Calculated properties

PbSnS2 (space group #11), temperature: 300 | derived from AMSET without the carriers' screening of phonons (r²SCAN's bands fitted to HSE06's, with spin-orbit coupling), and from the phonons' Boltzmann equation (r²SCAN+rVV10) | n-type zT_max at 600 K with κ_lat extrapolated from 300 K: 0.74
non-crystalline Al40O60, Co-for-Al substitution, ⟨…⟩ over sites | HSE06 (remark: this method missed its lab check; a learned potential made the glass) | +1 → 0 charge transition level above the valence band top, atoms fixed in the relaxed structure of charge state +1: 2.05 eV | vertical charge transition level below the CBM, charge +1 to 0: 3.43 eV | 0 → -1 charge transition level above the valence band top, atoms fixed in the relaxed structure of charge state 0: 3.55 eV | vertical charge transition level below the CBM, charge 0 to -1: 1.91 eV | -1 → 0 charge transition level above the valence band top, atoms fixed in the relaxed structure of charge state -1: 0.78 eV | vertical charge transition level below the CBM, charge -1 to 0: 4.69 eV
Rb3CdH5 (space group I4/mcm), +1.6% biaxial strain in the (001) plane | PBEsol | lowest q = 0 optical phonon frequency ν_opt (minus sign if imaginary): 29.86 cm⁻¹ | mean clamped-ion dielectric constant: 3.203 | directionally averaged long-wavelength refractive index: 1.790 | n_e − n_o: 0.025
ordered Sn0.125Si0.875C (space group #216) | r2SCAN | lowest q = 0 optical phonon frequency ν_opt (minus sign if imaginary): 170.5 cm⁻¹ | mean κ_lat (T = 300 K): 151.7 W/mK | mean phonon thermal conductivity κ_ph at room temperature, excluding phonon-isotope scattering: 188.9 W/mK
La3CoWO6S3 (space group #176) | r2SCAN | low-frequency dielectric constant: 23.0
double perovskite calcium magnesium tungstate, Mg vacancy | HSE06 (remark: further charges may be stable) | charge-state transition level (4+/2+) referenced to the VBM: 1.16 eV | charge-state transition level (4+/2+) under the CBM: 3.69 eV | charge-state transition level (2+/2-) referenced to the VBM: 1.53 eV | charge-state transition level (2+/2-) under the CBM: 3.31 eV
γ′-TiCo3(111) surface, top layer TiCo3, then TiCo3 | r2SCAN | vertical relaxation of surface titanium (negative towards the centre of the slab): 0.03 Å | vertical relaxation of surface cobalt (negative towards the centre of the slab): -0.05 Å
CaAuScTe3 (space group #63) | r²SCAN+rVV10 | absolute value of the nuclear quadrupole coupling constant of scandium: 11.1 MHz | highest zero-field quadrupole resonance frequency of the Sc nuclei: 2.30 MHz
Ca2FeN2(001) surface (space group #12), top layer Ca, then N, from the bulk band edges | r2SCAN | surface electron affinity (EA): 1.70 eV
Cs2NaLuBi2 (space group #72) | r²SCAN shifted to the HSE06 gap with spin–orbit coupling | refractive index for 589 nm light polarised parallel to the a-axis: 3.45 | index of refraction for b-polarized light (589 nm): 3.47 | index of refraction along c at a wavelength of 589 nm: 3.93
Y2PtIn, (110) film, about 10 Å thick (on the ordered crystal's own axes) | MVS | vacuum work function: 3.40 eV
BiAl2Te4 (space group #118) | HSE06 | calculated direct band gap: 1.38 eV | calculated E_gap with SO coupling: 0.90 eV
AgAlO2 (space group P63/mmc), +1.5% biaxial strain in the (11-20) plane, other dimensions held | AM05 | calculated lowest direct band-gap energy E_dir: 2.236 eV
Lu3Cu4Si4 (space group #71) | r2SCAN | main component V_zz of the EFG tensor at Cu: -2.05 ×10²¹ V/m² | EFG asymmetry (Cu): 0.56 | absolute value of the nuclear quadrupole coupling constant of copper: 10.9 MHz | highest zero-field quadrupole resonance frequency of the Cu nuclei: 5.72 MHz
ZrPt(001) surface (space group #63), top layer ZrPt, then ZrPt | r2SCAN | average surface stress (f_xx + f_yy)/2 (positive in tension): 1.8 N/m
Ba2InSn(100) surface (space group #11), top layer In, then Ba, from the bulk band edges | HSE06 | surface ionization potential: 3.14 eV
BaThBr6 (space group #51), Tb-for-Th substitution, in the growth limit that most favours this defect | r²SCAN+rVV10 with HSE06 band edges (remark: further charges may be stable) | defect formation energy at mid-gap: 0.58 eV
perovskite caesium calcium hydride | r2SCAN | B/G ratio: 1.20 | speed of sound (longitudinal): 4.19 km s⁻¹ | transverse acoustic velocity: 2.63 km s⁻¹ | mean sound velocity v_m: 2.90 km s⁻¹ | Θ_D: 320 K | theoretical minimum κ_L: 0.73 W/mK
Sc3GaTe2 (space group #12) | HSE06 | calculated E_gap with SO coupling: 0.00 eV
Na2CdTiO4 (space group I-4) | r²SCAN+D3(BJ) | hole eff. mass (directional harmonic avg.): 2.840 m_0
ordered In0.75Al0.25P0.875Sb0.125 (space group #160), Pb-for-In substitution (site 2 of 6), 1 in every 18 substituted | r²SCAN+rVV10 (remark: doubtful: it includes the strain energy of another functional's geometry) | ΔE_sub: 1.79 eV
cubic Mo (100) on tetragonal Sr4As2O (001), coincidence cell 2 | r²SCAN+rVV10 (remark: this method failed a lab check: work of separation) | ideal work of separation (W_sep): 1.56 J m-2
GaAlSe3 (space group #9) | r²SCAN and r²SCAN+rVV10 | maximum Pockels coefficient r_max: 7.76 pm/V | (n³r)_max: 127 pm/V | largest n³r divided by the dielectric constant along the field: 12.2 pm/V
C14H8O3 (space group #15) | r²SCAN+rVV10 | electron effective mass: 2.70 m_0
CaBi2PdO6 (space group R3), (10-14) surface, ending in O over O, O and 2 Bi, from the bulk band edges | r2SCAN | surface ionization potential: 5.97 eV
C12H10CoN4O6V2 (space group #2) | r²SCAN+rVV10 | first-order pressure coefficient of the electronic gap: 22.9 meV/GPa | calculated volume deformation potential of the band gap a_V: -0.45 eV | logarithmic derivative of the magnetic moment with respect to volume: 0.11 | bulk modulus under hydrostatic loading: 19.7 GPa
Sr2Mg3Cd (space group R-3m) | r2SCAN | mean Bader atomic volume of strontium: 23.9 Å³ | mean Bader atomic volume of magnesium: 28.1 Å³ | mean Bader atomic volume of cadmium: 48.8 Å³
Cs2CaCdSb2 (space group #115) | PBEsol (remark: doubtful) | mean clamped-ion dielectric constant: 8.607 | mean κ_lat (T = 300 K): 1.104 W/mK | phonon thermal conductivity κ_ph in the plane normal to c at room temperature: 1.365 W/mK | κ_ph ∥ c at room temperature: 0.583 W/mK | mean phonon thermal conductivity κ_ph at room temperature, excluding phonon-isotope scattering: 1.108 W/mK | directionally averaged long-wavelength refractive index: 2.934
LaRh3BP (space group #63) | r2SCAN | 450 nm reflectance: 45 % | 550 nm reflectance: 47 % | 633 nm reflectance: 48 % | 650 nm reflectance: 49 %
CdGa4As4Se (space group R3m), holes | HSE06 with spin–orbit coupling | Seebeck coefficient at 600 K and a carrier concentration of 1e+18 cm⁻³: 508 μV K⁻¹ | Seebeck coefficient at 600 K and a carrier concentration of 1e+19 cm⁻³: 316 μV K⁻¹ | Seebeck coefficient at 600 K and a carrier concentration of 1e+20 cm⁻³: 158 μV K⁻¹ | Seebeck coefficient at 600 K and a carrier concentration of 1e+21 cm⁻³: 71 μV K⁻¹
Pb2ScRuO6 (space group C2/m) | HSE06 | calculated direct band gap: 1.82 eV
Bi2TeO5 (space group #14) | r2SCAN | energy above the hull (EAH): 111 meV/atom | cohesive energy (E_coh): 3.79 eV/atom | theoretical density: 7.74 g/cm3 | formation energy with SOC: -1.037 eV/atom; vs lab value: Bi2TeO5 (smirnite, Aem2): density = 7.78 g/cm³ (specific gravity)